Mn<sub>3</sub>NiSb<sub>3</sub> (Pnma)
functional: r2SCAN meta-GGA
magnetic moment: 11.08 μB per formula unit

magnesium silicon arsenide (C222)
functional: r2SCAN meta-GGA
total magnetic moment per formula unit: 0.00 μB

NiInTe<sub>2</sub> (I-42d)
functional: r2SCAN+rVV10
magnetic moment: 0.63 μB per formula unit

BiSb<sub>3</sub>I<sub>2</sub> (C2/m)
functional: r2SCAN+rVV10
total magnetic moment: 0.00 μB per formula unit

Cs<sub>2</sub>TaSbO<sub>6</sub> (C2/m)
functional: r2SCAN meta-GGA
magnetic moment: 0.00 μB/formula unit

LiNb<sub>2</sub>ReIn<sub>2</sub> (P4/mmm)
functional: GGA-PBEsol
total magnetization per formula unit: 0.00 μ_B

Ba<sub>3</sub>IrO<sub>6</sub> (C2/m)
functional: MS0
remark: other calculations of this phase find no net moment
total magnetic moment: 3.0 μB/formula unit

KSc(CO<sub>3</sub>)<sub>2</sub> (R-3c)
functional: r2SCAN meta-GGA
net magnetic moment: 0.00 μB per formula unit